r²SCAN predicts that monoclinic Sc2Hf3Co2 (No. 12) has a plasma frequency of 1.62 eV, a rms Fermi velocity of 1.76 ×10⁵ m/s, a resistivity times mean free path of 36.6 ×10⁻¹⁶ Ω m², a lowest plasma frequency of 0.96 eV, a highest plasma frequency of 2.30 eV and a resistivity times mean free path along best axis of 19.9 ×10⁻¹⁶ Ω m².
r²SCAN gives a PdAs2 contact to 4H-SiC(0001) an interface energy of 1.59 J/m².
r2SCAN with HSE06 band edges gives Zr(Y) in perovskite YGaO3 (No. 62) (remark: further charges may be stable) a transition level above valence band (+1/0) of 5.04 eV and a transition level below conduction band (+1/0) of 0.78 eV.
r²SCAN predicts that monoclinic Y6AgS5 (No. 12) has a resistivity times mean free path along worst axis of 35.6 ×10⁻¹⁶ Ω m².
r2SCAN+rVV10 predicts that orthorhombic InGaCl4 (No. 62) has an energy above hull of 0.0 meV/atom, a cohesive energy of 3.13 eV/atom and a density of 3.18 g/cm³.
r2SCAN+rVV10 gives tetragonal Ba2RhInN (No. 123) an interband ε2 (0.5 eV) of 67, an interband ε2 (0.75 eV) of 42, an interband ε2 (1 eV) of 38, an interband ε2 (1.25 eV) of 24, an interband ε2 (1.5 eV) of 15 and an interband ε2 (2 eV) of 8.0.
r2SCAN+U gives Mg11Mn2O13 (Immm) a mean electron mass of 0.39 m_e.
HSE predicts that the Zn(In)-Zn(In) complex in c-In2O3 (remark: the host may rearrange around Zn_In–Zn_In(+1)) has a net spin moment (charge +1) of 1 μB.